formula	space group	theory	result
TlRu2O8	C2/m	DFT-r2SCAN	unit cell volume 374.4 Å³; number of atoms in the cell 22
C1 N1 Nb1 Ta1	P-3m1, no. 164	DFT-HSE06	unit cell volume 89.21 Å³; number of atoms in the cell 8; volume per atom 11.15 Å³
Cu1 K1 Te1	P4/nmm, no. 129	DFT (LDA)	volume of the conventional unit cell (6 atoms) 150.0 Å³
Hf1 O6 Sr2 Ti1	I4/m, no. 87	MACE-MPA-0 (machine-learned potential)	unit cell volume 261.7 Å³; number of formula units Z 2
I2 K4 O1	I4/mmm, no. 139	MACE-MPA-0 (machine-learned potential)	unit cell volume 503.7 Å³; number of formula units Z 2; volume per atom 35.98 Å³
GeScBiTe4	I-4m2	PET-OMat-S (machine-learned potential)	cell volume (14 atoms) 451.4 Å³; volume per atom 32.24 Å³
Al4 Cu1 Ru1	R-3m, no. 166	DFT-PBE	unit cell volume (hexagonal axes) 301.0 Å³; number of atoms in the cell 18; volume per atom 16.72 Å³
Al2 Co1 Cu1 Ni1	P3m1, no. 156	OFR2	volume of the unit cell (Z = 1) 64.28 Å³
GeSi3	Pmma	Tersoff (force field)	unit cell volume 165.1 Å³; number of formula units Z 2
Ag2In2Te3Se	C2	DFT-r2SCAN	volume of the conventional unit cell (16 atoms) 520.1 Å³
Cu3 Fe1 Ni3 Pd1	P4mm, no. 99	SevenNet-l3i5 (machine-learned potential)	unit cell volume 95.24 Å³; number of formula units Z 1
C2 K2 Pt1	P-3m1, no. 164	optB88-vdW	volume of the conventional unit cell (5 atoms) 118.0 Å³